Simulation summary

According to r²SCAN+rVV10, triclinic LaTa3W2MoS12 [No. 2] has a unit cell volume (Z = 2) of 803.7 Å³.
According to r2SCAN meta-GGA, rhombohedral ScZrC [No. 146] has a unit cell volume (hexagonal axes) of 1095 Å³ and a number of atoms in the cell of 63.
According to r2SCAN meta-GGA, Ti4ZnC2S [P-6m2] has a unit cell volume (8 atoms) of 105.0 Å³ and a volume per atom of 13.12 Å³.
According to r²SCAN+D4, hexagonal GST124 [No. 166] has a unit cell volume (hexagonal axes) of 654.6 Å³ and a number of formula units Z of 3.
At the DFT (PBEsol) level, hexagonal NbP2 (niobium diphosphide) [No. 191] shows a unit cell volume (3 atoms) of 43.07 Å³ and a volume per atom of 14.36 Å³.
At the DFT (PBE) level, orthorhombic Ag2CuAl [No. 25] shows a unit cell volume of 125.4 Å³ and a number of formula units Z of 2.
According to PET-OMAD-S (machine-learned potential), MgCu [P4mm] has a unit cell volume of 93.04 Å³ and a number of formula units Z of 3.
According to PET-OMat-S (machine-learned potential), tetragonal Pb3V2O7 [No. 139] has a unit cell volume of 329.3 Å³ and a number of formula units Z of 2.
According to DFT (PBE), tetragonal HoNiBC [No. 129] has a unit cell volume (8 atoms) of 96.00 Å³.
At the PBE+D3 level, orthorhombic SrPbPI [No. 25] shows a unit cell volume of 177.1 Å³ and a number of atoms in the cell of 4.
At the SevenNet-0 (machine-learned potential) level, rhombohedral RbYSe2 [No. 166] shows a unit cell volume (hexagonal axes, Z = 3) of 376.3 Å³ and a volume per atom of 31.36 Å³.
At the DFT (PBEsol) level, tetragonal MoIr6Ga [No. 123] shows a unit cell volume of 113.1 Å³ and a number of atoms in the cell of 8.
According to DFT (PBEsol), monoclinic W2Ru2GeSi7 [No. 6] has a unit cell volume (12 atoms) of 161.3 Å³.
At the SCAN level, monoclinic K2AcBiTe4 [No. 10] shows a unit cell volume of 314.4 Å³ and a number of formula units Z of 1.
At the r2SCAN meta-GGA level, monoclinic MnPd6In3 [No. 11] shows a unit cell volume of 328.0 Å³ and a number of formula units Z of 2.
According to r2SCAN meta-GGA, SnSi [F-43m] has a unit cell volume (8 atoms) of 219.0 Å³.